First-principles data

Ag3NbI2F6 (C2/m)
functional: r2SCAN
average electron effective mass: 19.00 m₀

C6H8O4 (P1), at 1 GPa
functional: LDA
remark: doubtful
average electron effective mass: 2.45 m₀

Mn2RuC6As6 (P-31m)
functional: PBEsol
remark: not the ground state; doubtful: the gap is so narrow that the bands may be inverted
average electron effective mass: 0.53 m₀

In2Ga2As3Sb (Cmm2)
functional: HSE06
average electron effective mass: 0.03 m₀

LaCmV2O8 (I-4m2)
functional: r2SCAN
average electron effective mass: 1.20 m₀

Cd2Mg5S7 (R3m)
functional: PBEsol
average electron effective mass: 0.22 m₀

LuBiO4 (C2/c)
functional: PBEsol
average electron effective mass: 0.24 m₀

C12H12N2O3 (P-1)
functional: r2SCAN+rVV10
average electron effective mass: 22.00 m₀

C10H11NTe (P-1), at 2 GPa
functional: r2SCAN+D4+SOC
average electron effective mass: 1.76 m₀

yttrium hydroxide sulfate (P21/c)
functional: r2SCAN
average electron effective mass: 7.20 m₀

Sb3AlN2As2 (P3m1)
functional: r2SCAN
remark: doubtful: the gap is so narrow that the bands may be inverted
average electron effective mass: 0.55 m₀

lead(II) selenide (P63/mmc)
functional: r2SCAN+rVV10
average electron effective mass: 0.27 m₀
experiment: PbSe (Fm-3m): electron mass = 0.07 m_e (300 K)

Na2Cu2USe4 (C2/m)
functional: r2SCAN
average electron effective mass: 8.50 m₀

Li2ZnBr2I2 (P1), +1% uniaxial strain parallel to [010]
functional: SG4
average electron effective mass: 0.38 m₀

Ba2SnWS6 (Pmn21)
functional: AM05
average electron effective mass: 1.68 m₀

SrAg2SiSeS3 (P1)
functional: r2SCAN
average electron effective mass: 0.28 m₀